Calculated properties

DFT (PBE) predicts that hexagonal nickel monoselenide (P6_3/mmc, no. 194) (remark: without LO-TO splitting) has a highest zone-center phonon of 213 cm⁻¹.
r2SCAN+U gives ScMnNa2O3F (P6_3mc, no. 186) a density of 3.65 g/cm³ and an energy above competing phases of 15 meV/atom.